1. calcium chloride iodide (Pnma): r2SCAN+rVV10 enthalpy of formation -2.3 eV per atom
2. Sc3Co2 (P-3m1): r²SCAN DOS at EF 0.65 per eV per atom
3. CsRbGeCl4 (I4mm), -1% uniaxial strain along [110]: GGA-PBEsol computed smallest valence-to-conduction band gap at the same k-point 1.338 eV
4. EuNb8O14 (Pbam): r²SCAN site-resolved magnetic moment (Eu) 6.72 Bohr magnetons
5. ZrSnO4 (110) surface (P2/c): r²SCAN specific surface energy 1.4 J m-2
6. PdSeO4 (C2/c): GW (G₀W₀@r2SCAN) computed E_gap 3.5 eV
7. C35H38O5 (P1): r2SCAN+rVV10 computed Eg (direct) 4.08 eV
8. aluminum antimonate (P2/c), on the lattice of AlVO4: GGA-PBEsol static εr 11 [observed: unstrained AlSbO4 (P42/mnm): static permittivity 6.3 (ceramic, at 4 GHz)]
9. K3YV2O8 (P-3m1): DSH computed smallest valence-to-conduction band gap at the same k-point 7.416 eV
10. RbSrGeCl5 (C2/c): r2SCAN+rVV10 effective electron mass at 14° to the [10−1] direction 1.1 mₑ, electron effective mass along b 3.0 mₑ, effective electron mass at 11° to the [101] direction 4.7 mₑ
11. CaSn2Se3 (P-3m1): PET-OMAD-S (machine-learned potential) G_VRH 27.04 GPa, Young's modulus E in the Hill approximation 69.48 GPa, c11 86.13 GPa, c12 29.19 GPa, c13 44.16 GPa, c33 76.56 GPa
12. BaLaAg5Al5 (Pmmm): r²SCAN ε2^inter(0.5 eV) 37, ε2^inter(0.75 eV) 22, ε2^inter(1 eV) 15, ε2^inter(1.25 eV) 18, ε2^inter(1.5 eV) 25, ε2^inter(2 eV) 22
13. ZrNbO4F (P2221), hole transport: r2SCAN + SOC Seebeck coefficient S at T = 600 K and doping concentration 1e+18 cm⁻³ 749 uV/K, Seebeck coefficient S at T = 600 K and doping concentration 1e+19 cm⁻³ 551 uV/K, Seebeck coefficient S at T = 600 K and doping concentration 1e+20 cm⁻³ 355 uV/K, Seebeck coefficient S at T = 600 K and doping concentration 1e+21 cm⁻³ 175 uV/K
14. YCu2Al5 (Immm): r²SCAN optical dielectric constant (real part, 633 nm) 4.7, imaginary part of the dielectric function at 633 nm 33
15. BaTe(100) on a Sr4P2O(001) substrate, coincidence cell 2: r2SCAN+rVV10 work of interfacial separation 0.394 J m-2, minimum atom–atom distance between film and substrate 3.34 angstrom, interfacial dipole 0.0165 eV
16. Mn(H2PO4)2·2H2O (P21/c): r2SCAN+U+rVV10 Mn RMS displacement per axis at 298 K 0.101 angstrom, H RMS displacement per axis at 298 K 0.166 angstrom, P RMS displacement per axis at 298 K 0.101 angstrom, O RMS displacement per axis at 298 K 0.132 angstrom
17. wolframite-type nickel molybdate, substitutional rhodium on the nickel site, 1 in 4: r2SCAN+rVV10 (remark: not the ground state) energy of substitution 1.5 eV
18. BaCaAs2 (P-6m2): r2SCAN + SOC (remark: The undoped crystal's own electrons and holes change the coefficient by 10 μV/K or more up to 10¹⁸ per cm³ at 300 K, up to 10¹⁹ at 600 K and up to 10²⁰ at 900 K, and the second set's often at heavier doping and lower temperature too. Those values, of which some even have their sign reversed, hang on the gap, and on giving electrons and holes the same relaxation time. r2SCAN usually makes a gap too narrow. HSE06 gives these bands a gap of 0.44 eV) σ/τ at zero doping and T = 300 K 0.084 ×10¹⁸ per Ω m s, σ/τ at zero doping and T = 600 K 0.93 ×10¹⁸ per Ω m s, σ/τ at zero doping and T = 900 K 2.8 ×10¹⁸ per Ω m s
19. Ba2LaCu2CoO7 (Pmmm): r²SCAN enthalpy of formation -2.1 eV per atom
20. Sr2AcGaO5 (I4/mcm): r²SCAN enthalpy of formation -3.0 eV per atom
21. Pd8AsTe2 (C2/m): r²SCAN plasma energy ħω_p 3.72 eV, rms electron group velocity at EF 5.00 ×10⁵ m/s, ρ0 × λ 18.9 ×10⁻¹⁶ Ω m², minimum plasma energy ħω_p 2.59 eV, Drude plasma energy (maximum over directions) 4.31 eV, resistivity scaling figure of merit ρλ for the best axis 14.7 ×10⁻¹⁶ Ω m²
22. K3Sc2InTe6 (C2/m): r2SCAN+rVV10 number of electrons in occupied 3p states per K atom 6.0, centre of gravity of the occupied K 3p states with respect to the top of the valence band -14.03 eV, number of electrons in occupied 3d states per Sc atom 1.6, centre of gravity of the occupied Sc 3d states with respect to the top of the valence band -1.89 eV, number of electrons in occupied 5s states per In atom 1.1, centre of gravity of the occupied In 5s states with respect to the top of the valence band -5.67 eV
23. Au5Sb (P-62m): r²SCAN Sb-site Vzz -5.46 ×10²¹ V/m², EFG asymmetry (Sb) 0.00, magnitude of e²qQ/h at the Sb site 71.7 MHz, highest zero-field quadrupole resonance frequency of the Sb nuclei 21.5 MHz
24. Sr2Pb(OH)8 (P21/c): r2SCAN shifted to the HSE06 gap zero-frequency electronic refractive index 1.71, electronic part of the relative permittivity (εel) 2.93, real part of the complex refractive index at 589 nm 1.74, birefringence in the long-wavelength limit 0.019, birefringence at a wavelength of 589 nm 0.020, Abbe value 36
25. Ag3Sn4SiP6 (I-42m): r²SCAN K0 64 GPa
26. Ag2BeSnSe4 (I-4), silver antisite on the tin site: r2SCAN+rVV10 with HSE06 band edges number of unpaired electrons (q = 0) 1, number of unpaired electrons (q = -2) 1
27. CsAg5Cl8 (P-1): r2SCAN+rVV10 shifted to the HSE06 gap computed absorption onset relative to the band gap 0.18 eV, direct absorption onset at α = 10 μm⁻¹ 0.51 eV, ideal solar cell efficiency for a 0.5 μm thick absorber with direct absorption only 5.8 %
28. TaV (P4/nmm), 4 + 4 superlattice: r²SCAN DOS near EF (about ±0.4 eV) 1.331 states/eV per atom
29. C15H8ClNO2 (P-1): r2SCAN+rVV10 45 component of the elastic stiffness tensor in Voigt notation -4.0 GPa, 46 component of the elastic stiffness tensor in Voigt notation 3.9 GPa, 56 component of the elastic stiffness tensor in Voigt notation -7.2 GPa
30. Al2NP (P3m1): PET-OMat-S (machine-learned potential) enthalpy of formation -0.7 eV per atom
31. ZrNbMn2 (P4/mmm): PET-OMat-S (machine-learned potential) lowest zone-centre optic mode frequency (negative when imaginary) 105.0 1/cm
32. Sn3Se4 (R-3m): r2SCAN+rVV10 total DOS at the Fermi energy calculated with SOC 0.35 per eV per atom